{"formula": "perovskite VHoO₃", "xc": "r²SCAN+U", "rms displacement along one axis at 0 K (Ho) [Å]": 0.031, "rms displacement along one axis at 0 K (V) [Å]": 0.035, "rms displacement along one axis at 0 K (O) [Å]": 0.054}
{"formula": "W₂BaTeO₉", "sg": "P2₁, No. 4", "xc": "r2SCAN", "rms displacement along one axis at 0 K (Ba) [Å]": 0.042, "rms displacement along one axis at 0 K (W) [Å]": 0.030, "rms displacement along one axis at 0 K (Te) [Å]": 0.034, "rms displacement along one axis at 0 K (O) [Å]": 0.060}
{"formula": "beta-CuNa₂P₂O₇", "xc": "r2SCAN", "rms displacement along one axis at 0 K (Na) [Å]": 0.065, "rms displacement along one axis at 0 K (Cu) [Å]": 0.045, "rms displacement along one axis at 0 K (P) [Å]": 0.043, "rms displacement along one axis at 0 K (O) [Å]": 0.061}
{"formula": "Hf₃GeO₈", "sg": "P4̄3m, No. 215", "xc": "r2SCAN", "rms displacement along one axis at 0 K (Hf) [Å]": 0.027, "rms displacement along one axis at 0 K (Ge) [Å]": 0.033, "rms displacement along one axis at 0 K (O) [Å]": 0.051}
{"formula": "Ti₂Y₂LiO₅S₂", "sg": "Immm, No. 71", "xc": "r2SCAN", "rms displacement along one axis at 0 K (Li) [Å]": 0.096, "rms displacement along one axis at 0 K (Y) [Å]": 0.038, "rms displacement along one axis at 0 K (Ti) [Å]": 0.038, "rms displacement along one axis at 0 K (O) [Å]": 0.057, "rms displacement along one axis at 0 K (S) [Å]": 0.049}
{"formula": "Cu₂Ba₃O₅", "sg": "Immm, No. 71", "xc": "r2SCAN", "rms displacement along one axis at 0 K (Ba) [Å]": 0.035, "rms displacement along one axis at 0 K (Cu) [Å]": 0.040, "rms displacement along one axis at 0 K (O) [Å]": 0.062}
{"formula": "delta-germanium disulfide", "sg": "I4₁/acd, No. 142", "xc": "r²SCAN+rVV10", "rms displacement along one axis at 0 K (Ge) [Å]": 0.044, "rms displacement along one axis at 0 K (S) [Å]": 0.058}
{"formula": "PbCs₆S₄", "sg": "P6₃mc, No. 186", "xc": "r²SCAN+rVV10", "rms displacement along one axis at 0 K (Cs) [Å]": 0.053, "rms displacement along one axis at 0 K (Pb) [Å]": 0.040, "rms displacement along one axis at 0 K (S) [Å]": 0.069}
{"formula": "FeGeO3 clinopyroxene", "sg": "C2/c", "xc": "r²SCAN+U", "rms displacement along one axis at 0 K (Fe) [Å]": 0.043, "rms displacement along one axis at 0 K (Ge) [Å]": 0.035, "rms displacement along one axis at 0 K (O) [Å]": 0.056}
{"formula": "O'3-sodium manganese dioxide", "xc": "r²SCAN+U", "rms displacement along one axis at 0 K (Na) [Å]": 0.059, "rms displacement along one axis at 0 K (Mn) [Å]": 0.039, "rms displacement along one axis at 0 K (O) [Å]": 0.055}
{"formula": "vanadium monosulfide (VS)", "sg": "P6₃/mmc, No. 194", "xc": "r2SCAN", "rms displacement along one axis at 0 K (V) [Å]": 0.043, "rms displacement along one axis at 0 K (S) [Å]": 0.046}
{"formula": "CaAlSiO₅H", "sg": "P2₁2₁2₁, No. 19", "xc": "r2SCAN", "rms displacement along one axis at 0 K (Ca) [Å]": 0.045, "rms displacement along one axis at 0 K (Al) [Å]": 0.044, "rms displacement along one axis at 0 K (H) [Å]": 0.114, "rms displacement along one axis at 0 K (Si) [Å]": 0.039, "rms displacement along one axis at 0 K (O) [Å]": 0.052}
{"formula": "CuEuSb", "sg": "P6₃/mmc, No. 194", "xc": "r2SCAN", "rms displacement along one axis at 0 K (Eu) [Å]": 0.038, "rms displacement along one axis at 0 K (Cu) [Å]": 0.050, "rms displacement along one axis at 0 K (Sb) [Å]": 0.038}
{"formula": "BaP₁₀", "sg": "Cmc2₁, No. 36", "xc": "r2SCAN", "rms displacement along one axis at 0 K (Ba) [Å]": 0.047, "rms displacement along one axis at 0 K (P) [Å]": 0.053}
{"formula": "CrGaZnO₄", "sg": "Imma, No. 74", "xc": "r²SCAN+U", "rms displacement along one axis at 0 K (Zn) [Å]": 0.039, "rms displacement along one axis at 0 K (Ga) [Å]": 0.035, "rms displacement along one axis at 0 K (Cr) [Å]": 0.035, "rms displacement along one axis at 0 K (O) [Å]": 0.050}
{"formula": "L12 TaCo3", "sg": "Pm-3m", "xc": "r2SCAN", "rms displacement along one axis at 0 K (Ta) [Å]": 0.028, "rms displacement along one axis at 0 K (Co) [Å]": 0.038}
{"formula": "MgK₂H₄", "sg": "I4/mmm, No. 139", "xc": "r2SCAN", "rms displacement along one axis at 0 K (K) [Å]": 0.062, "rms displacement along one axis at 0 K (Mg) [Å]": 0.059, "rms displacement along one axis at 0 K (H) [Å]": 0.152}
{"formula": "K₂Mn(SeO₄)₂·2H₂O", "sg": "P1̄, No. 2", "xc": "r²SCAN+U", "rms displacement along one axis at 0 K (K) [Å]": 0.065, "rms displacement along one axis at 0 K (Mn) [Å]": 0.048, "rms displacement along one axis at 0 K (H) [Å]": 0.144, "rms displacement along one axis at 0 K (Se) [Å]": 0.042, "rms displacement along one axis at 0 K (O) [Å]": 0.071}
{"formula": "HoK₃Si₂O₇", "sg": "P6₃/mcm, No. 193", "xc": "r2SCAN", "rms displacement along one axis at 0 K (K) [Å]": 0.061, "rms displacement along one axis at 0 K (Ho) [Å]": 0.030, "rms displacement along one axis at 0 K (Si) [Å]": 0.041, "rms displacement along one axis at 0 K (O) [Å]": 0.062}
{"formula": "4H(a)-tantalum diselenide", "xc": "r²SCAN+rVV10", "rms displacement along one axis at 0 K (Ta) [Å]": 0.030, "rms displacement along one axis at 0 K (Se) [Å]": 0.038}
{"formula": "RbCd(CO3)F", "sg": "P-6c2", "xc": "r2SCAN", "rms displacement along one axis at 0 K (Rb) [Å]": 0.050, "rms displacement along one axis at 0 K (Cd) [Å]": 0.042, "rms displacement along one axis at 0 K (C) [Å]": 0.054, "rms displacement along one axis at 0 K (O) [Å]": 0.066, "rms displacement along one axis at 0 K (F) [Å]": 0.077}
{"formula": "Al₂Zn₅S₈", "sg": "I4̄m2, No. 119", "xc": "r2SCAN", "rms displacement along one axis at 0 K (Zn) [Å]": 0.048, "rms displacement along one axis at 0 K (Al) [Å]": 0.052, "rms displacement along one axis at 0 K (S) [Å]": 0.050}
{"formula": "SnNiCu₂O₄", "sg": "P2/m, No. 10", "xc": "r²SCAN+U", "rms displacement along one axis at 0 K (Cu) [Å]": 0.050, "rms displacement along one axis at 0 K (Ni) [Å]": 0.039, "rms displacement along one axis at 0 K (Sn) [Å]": 0.031, "rms displacement along one axis at 0 K (O) [Å]": 0.052}
{"formula": "In₂Mg₂Se₅", "sg": "P3̄m1, No. 164", "xc": "r²SCAN+rVV10", "rms displacement along one axis at 0 K (Mg) [Å]": 0.064, "rms displacement along one axis at 0 K (In) [Å]": 0.043, "rms displacement along one axis at 0 K (Se) [Å]": 0.046}
{"formula": "La₂O₄", "sg": "C2/m, No. 12", "xc": "r2SCAN", "rms displacement along one axis at 0 K (La) [Å]": 0.032, "rms displacement along one axis at 0 K (O) [Å]": 0.061}
{"formula": "BZBP (Ba₃ZnB₅O₁₀(PO₄))", "sg": "Pmn2₁, No. 31", "xc": "r2SCAN", "rms displacement along one axis at 0 K (Ba) [Å]": 0.038, "rms displacement along one axis at 0 K (Zn) [Å]": 0.043, "rms displacement along one axis at 0 K (B) [Å]": 0.052, "rms displacement along one axis at 0 K (P) [Å]": 0.042, "rms displacement along one axis at 0 K (O) [Å]": 0.058}
{"formula": "vacancy-ordered double perovskite cesium hexachlorotitanate", "xc": "r²SCAN+rVV10", "rms displacement along one axis at 0 K (Cs) [Å]": 0.049, "rms displacement along one axis at 0 K (Ti) [Å]": 0.050, "rms displacement along one axis at 0 K (Cl) [Å]": 0.063}
{"formula": "Sc₄As₃S", "sg": "Cmmm, No. 65", "xc": "r2SCAN", "rms displacement along one axis at 0 K (Sc) [Å]": 0.046, "rms displacement along one axis at 0 K (As) [Å]": 0.038, "rms displacement along one axis at 0 K (S) [Å]": 0.049}
{"formula": "CrCuSrS₃", "sg": "Cmcm, No. 63", "xc": "r2SCAN", "rms displacement along one axis at 0 K (Sr) [Å]": 0.045, "rms displacement along one axis at 0 K (Cu) [Å]": 0.049, "rms displacement along one axis at 0 K (Cr) [Å]": 0.044, "rms displacement along one axis at 0 K (S) [Å]": 0.050}
{"formula": "Be₄Te₃Se", "sg": "P4̄m2, No. 115", "xc": "r2SCAN", "rms displacement along one axis at 0 K (Be) [Å]": 0.069, "rms displacement along one axis at 0 K (Te) [Å]": 0.036, "rms displacement along one axis at 0 K (Se) [Å]": 0.040}
{"formula": "Na3Co(CO3)2Cl", "sg": "Fd-3", "xc": "r²SCAN+U", "rms displacement along one axis at 0 K (Na) [Å]": 0.067, "rms displacement along one axis at 0 K (Co) [Å]": 0.043, "rms displacement along one axis at 0 K (C) [Å]": 0.051, "rms displacement along one axis at 0 K (O) [Å]": 0.062, "rms displacement along one axis at 0 K (Cl) [Å]": 0.066}
{"formula": "VTiO₄", "sg": "Cm, No. 8", "xc": "r²SCAN+U", "rms displacement along one axis at 0 K (Ti) [Å]": 0.039, "rms displacement along one axis at 0 K (V) [Å]": 0.037, "rms displacement along one axis at 0 K (O) [Å]": 0.056}